Computed values

formula, symmetry, case, functional, remark, formation energy per atom [eV atom⁻¹], expt.
CdIn2S4, Fd-3m, -, PBEsol, -, -0.64, -
ZnInAsTe, Pmn21, -, r2SCAN, -, -0.47, -
LaCdAsO, R-3m, -, r2SCAN, -, -1.98, -
Sr4In3Ga, Pmm2, -, r2SCAN, -, -0.53, -
Sr3InN, C2/m, -, r2SCAN+rVV10, -, -0.57, -
Hf5Sn3, P63/mcm, -, "PET-OMATPES (a learned potential that was trained on r2SCAN), at its own relaxed structure and not DFT's", -, -0.43, -
ErCo2In, Pmma, -, r2SCAN, -, -0.31, -
CaCuAg, Imma, -, vdW-DF3-opt1, doubtful: it includes the strain energy of another functional's geometry, -0.19, -
K2Ce(PO4)2, I41/amd, -, r2SCAN, -, -2.79, -
La3Cu2Au, P-3m1, -, r2SCAN, -, -0.35, -
Mg4Zn3In, P4/mmm, -, r2SCAN+D3(BJ), -, -0.07, -
C15H13AgN8O3, P-1, -, r2SCAN+rVV10, -, 0.02, -
zinc-blende CdTe, F-43m, -, vdW-DF-cx, -, -0.34, "formation enthalpy = -100.5 kJ/mol (zincblende, 298.15 K)"
Cu2Cd0.75Mg0.25SiSe4, Pmn21, disordered solid solution, r2SCAN, -, -0.52, -
Cu2AlBSe4, I-4, -, r2SCAN+rVV10, -, -0.45, -
Cd2URuO8, Cmmm, -, r2SCAN, -, -1.79, -
zirconium disulfide (ZrS2), R-3m, -, r2SCAN+rVV10, -, -1.79, "ZrS2 (hexagonal, P-3m1): formation enthalpy = -577.4 kJ/mol (298 K)"
Ti12Cu3Ni, I4/mmm, -, LDA, doubtful: it includes the strain energy of another functional's geometry, -0.08, -
Ni3PtSi2, P4mm, -, r2SCAN, -, -0.56, -
Tl2InUTe4, P2/m, -, r2SCAN+rVV10, -, -0.60, -
Sr2AgHg2V3O12, I41/acd, -, r2SCAN, -, -2.18, -
BaSn2S5, Pccn, -, PBE+D3, -, -0.93, -
Al2SSeTe, Cm, -, SevenNet-l3i5 (machine-learned potential), -, -0.74, -
MnCl2, Pnnm, -, r2SCAN+rVV10, -, -1.67, MnCl2 (R-3m): formation enthalpy = -112 kcal/mol